Computed values

Compound  Space group  Functional  ε′(633 nm)  Im(ε) at 633 nm
CoNiZnAl  P4mm  r2SCAN meta-GGA  -6.1  17
Sc5Sb4As  I4/mmm  r2SCAN meta-GGA  8.6  16
CrNi3Sb4  P-3m1  r2SCAN meta-GGA  -3.8  18
YbPt3Ga2  P6/mmm  r2SCAN meta-GGA  -7.6  12
Ag2AuTe2  C2/m  r²SCAN+rVV10  0.48  10
Zr4As3P  R-3m  r2SCAN meta-GGA  1.8  11
La2Pt2Cu  Immm  r2SCAN meta-GGA  0.08  17
CoZnAs  P4/nmm  r2SCAN meta-GGA  8.0  12
BaAuAl2  Cmcm  r2SCAN meta-GGA  -0.56  13
Y4ZnInO  Cmcm  r2SCAN meta-GGA  -3.0  16
Hf2PdP2  P63/mmc  r2SCAN meta-GGA  3.7  20
Y2Ni3Cu  P63/mmc  r2SCAN meta-GGA  -8.3  27